Computed values

r2SCAN run on GaYbSiH in P3m1 finished: magnetization M = 0.0 Bohr magnetons per atom
r2SCAN run on LuLaF₆ in Pmn2₁ finished: ρ = 6.72 g/cc, cohesive energy = 6.12 eV/atom
r2SCAN+rVV10 run on barium nitride hydride in R3̄m finished: pressure coefficient of the mean refractive index = 30.47 10⁻³ per GPa, maximum stress-optic constant C = 69.08 per TPa, max. AOFM for longitudinal acoustic waves = 72.12 10⁻¹⁵ s³/kg, maximum Brillouin figure of merit n⁷p²/(ρv) = 3686 10⁻⁹ m² s/kg
G₀W₀@r2SCAN run on HgLu₂F₈ in Cm, start: r²SCAN finished: minimum direct G0W0 band gap (r2SCAN starting point) = 7.13 eV, smallest vertical gap minus band gap by single-shot GW on r2SCAN orbitals = 0.45 eV
r2SCAN run on AlSrSiN₃ in Cc finished: volume = 12 Å³/atom
PBE run on FeNi in R3̄m, (112̄0) surface plane, 6.3 Å thick film finished: magnetization M = 1.7 Bohr magnetons per atom
PBEsol run on Ga₃Li in Pm3̄m finished: bulk modulus = 54 GPa
r2SCAN run on NiNa₂P₂O₇ in P1̄ finished: volume = 11 Å³/atom